CsMgAuS₂ [Cmme]
functional: AM05
cell volume: 544.2 Å³
number of atoms in the cell: 20
volume per atom: 27.21 Å³

Li₄MgGe₂Se₇ [Cc]
functional: DFT (r2SCAN)
cell volume: 1348 Å³
number of atoms in the cell: 56

K₃AlSb₂O₆ [P3̄m1]
functional: DFT (r2SCAN)
cell volume: 193.7 Å³
number of atoms in the cell: 12
volume per atom: 16.14 Å³

YRhWO₆ [P3̄1c]
functional: DFT (r2SCAN)
cell volume (18 atoms): 208.4 Å³

Sr₂Ti₂O₅ [Pbam]
functional: r²SCAN+U
cell volume: 238.1 Å³
number of atoms in the cell: 18

WCu₂Al₈ [C2/m]
functional: PET-MAD-S 1.6 (machine-learned potential)
cell volume (22 atoms): 321.8 Å³

cubic Nb₃Sn
functional: DFT (PBEsol)
cell volume: 145.4 Å³
number of atoms in the cell: 8

IBr3 [P-1]
functional: rVV10
cell volume: 277.0 Å³
number of formula units Z: 2

NiPt [Amm2]
functional: PET-OMat-S (machine-learned potential)
cell volume (Z = 6): 161.5 Å³
volume per atom: 13.46 Å³

HfMo₂CrN₄ [P3m1]
functional: SevenNet-0 (machine-learned potential)
cell volume: 81.84 Å³
number of formula units Z: 1

K₃SF [Pm3̄m]
functional: DFT-LDA
cell volume (Z = 1): 115.0 Å³
volume per atom: 22.99 Å³

Pb4CdSTe4 [R-3m]
functional: PET-OMAD-S (machine-learned potential)
cell volume (hexagonal axes, Z = 3): 913.1 Å³

ScAgGaSn [Pmmm]
functional: hybrid DFT (HSE06)
cell volume: 78.47 Å³
number of atoms in the cell: 4

Au₄Pb [I4/mmm]
functional: DFT (PBEsol)
cell volume: 234.0 Å³
number of atoms in the cell: 10

Ni18GaO38 [R-3]
functional: DFT (r2SCAN)
cell volume (hexagonal axes, Z = 3): 1749 Å³
volume per atom: 10.23 Å³

SrPb₂TeSe₂ [P3̄m1]
functional: r²SCAN+rVV10
cell volume (Z = 1): 187.8 Å³

CeIrSi₃ [I4mm]
functional: DFT (r2SCAN)
remark: doubtful
cell volume: 176.6 Å³
number of formula units Z: 2
volume per atom: 17.66 Å³

Na₂TaVSe₄ [P6̄m2]
functional: MACE-MPA-0 (machine-learned potential)
cell volume (Z = 1): 164.7 Å³

Rb₂VCl₄Br₂ [I4/mmm]
functional: DFT (PBEsol)
cell volume: 499.6 Å³
number of atoms in the cell: 18

RbSnGeCl5 [C2/c]
functional: r²SCAN+rVV10
cell volume (Z = 4): 1007 Å³

MgZn₄S₅ [P3m1]
functional: DFT (r2SCAN)
cell volume: 403.8 Å³
number of atoms in the cell: 20

SrAgSb [P6₃/mmc]
functional: SevenNet-0+D3(BJ) (machine-learned potential)
cell volume: 164.1 Å³
number of atoms in the cell: 6

KI [Fm-3m]
functional: DFT (PBE)
cell volume (Z = 4): 369.6 Å³

Bi₄SnTe₇ [P3̄m1]
functional: optB86b-vdW
cell volume (12 atoms): 410.6 Å³
volume per atom: 34.22 Å³

AgAuCu₂In₈ [I4/mmm]
functional: DFT (PBEsol)
cell volume (Z = 2): 525.0 Å³

SrCuIn₂Ge [I4mm]
functional: hybrid DFT (HSE06)
cell volume: 232.6 Å³
number of formula units Z: 2

W₂Fe₃As [P6₃/mmc]
functional: DFT (PBEsol)
cell volume (12 atoms): 147.7 Å³

B₇AlAs₂Sb₆ [Pm]
functional: DFT (PBEsol)
cell volume: 288.7 Å³
number of atoms in the cell: 16
volume per atom: 18.04 Å³

KMoO₃F [P6̄m2]
functional: hybrid DFT (HSE06)
cell volume (6 atoms): 145.7 Å³
volume per atom: 24.29 Å³

Y5C3P [C2/m]
functional: DFT (r2SCAN)
cell volume (Z = 4): 691.2 Å³

Mg₄Hg₂SeTe₅ [Cm]
functional: DFT (PBEsol)
cell volume (Z = 2): 781.7 Å³

VW₃S₈ [Imm2]
functional: GFN1-xTB (tight binding)
cell volume (Z = 2): 396.6 Å³